First-principles data

1. ordered GaP0.6Sb0.4 [Imm2, #44]: PET-OMAD-S (machine-learned potential) unit-cell volume 461.3 Å³, number of atoms in the cell 20, volume per atom 23.07 Å³